Simulation summary

r2SCAN gives BeZnSi2P4 (I-4) (at 600 K) a 50% quantile of the κL-weighted phonon frequency distribution for a 100 nm grain size of 96 1/cm and a 90% quantile of the κL-weighted phonon frequency distribution for a 100 nm grain size of 229 1/cm. HSE06 gives melt-quenched amorphous Sc2O3/Al2O3/Ta2O5-doped SiO2 (13.6 mol% Sc2O3, 6.8 mol% Al2O3 and 3.1 mol% Ta2O5) (remark: a learned potential made the glass) a calculated energy gap including band tails of 5.660 eV. r2SCAN predicts that As1 Fe1 Zr1 (#62) has an EFG Vzz (As) of 6.56 ×10²¹ V/m², an electric field gradient asymmetry η at the arsenic nucleus of 0.13, a modulus of the arsenic nuclear quadrupole coupling e²Qq/h of 49.3 MHz and a highest nuclear quadrupole resonance frequency of arsenic of 24.7 MHz. r2SCAN gives the (01-1) surface of SrCaCu(PO4)2 (P-1) (ending in O over O and CuO2) a γ_surf of 0.57 J m⁻². WC predicts that As1 Mg1 Sb1 (#33) has a harmonic average of the effective mass of holes over crystal directions of 0.454 m_0 and a mixing enthalpy with respect to Pna21 MgSb2 and Pna21 MgAs2 of 3.047 meV per atom. r2SCAN predicts that Ba5 I2 O12 (#62) has a m*_DOS (electrons) of 0.76 m_0, an effective DOS Nc (T = 300 K) of 1.7e+19 cm⁻³, an energy of the next conduction band above the lowest one of 0.02 eV, a mh of 5.0 m_0, a hole density-of-states effective mass of 8.9 m_0 and an effective density of states at the valence band edge at room temperature of 6.7e+20 cm⁻³. r²SCAN+DMFT at 600 K, paramagnetic gives Ba3Ru2O7 (I4/mmm) a DMFT local moment μ_loc (instantaneous) of 1.812 μB, a long-time μ_loc (DMFT) of 1.16 μB and a DMFT-calculated electronic gap of the paramagnet of 0.0 eV. HSE06 gives the point defect N(O) in ordered LiTa0.5Nb0.5O3 (#146) (Wyck. 9b, frac. coords. 0.05 0.7 0.28) a (3+/2+) triple donor level above the valence band of 2.07 eV and a (3+/2+) triple donor level below the conduction band of 3.09 eV. r²SCAN with HSE06 band edges predicts that the point defect Al(Zn) in ordered ZnSiSb0.5As1.5 (#5) (in the growth environment that most promotes this defect) has a formation energy at the VBM for charge state +1 of 0.01 eV, a formation energy at the VBM for charge state 0 of 1.38 eV and a formation energy at the VBM for charge state -1 of 2.96 eV. HSE06 predicts that Cu3 Mg1 O14 V4 (#1) has a thermal-conductivity-weighted median phonon mean free path at room temperature from HSE06 BTE calculations of 13.1 nm and a 4-phonon scattering normalised by total scattering for heat-transporting modes at room temperature (phonon Boltzmann equation, HSE06 hybrid DFT) of 28.2 %. r²SCAN with spin–orbit coupling predicts that Co1 Cu1 Ga2 Hf2 Ir2 (#115) has a magnetocrystalline anisotropy energy per unit volume of 0.80 MJ/m³ and a magneto-crystalline anisotropy energy E_MCA of 0.60 meV per magnetic atom. r²SCAN with HSE06 band edges gives the point defect V(O) in chernovite-(Y) (YAsO4) (remark: further charges may be stable) a (2+/1+) double donor level above the valence band of 1.73 eV, a (2+/1+) double donor level below the conduction band of 4.39 eV, a (1+/0) donor level above the valence band of 1.81 eV and a (1+/0) donor level below the conduction band of 4.30 eV.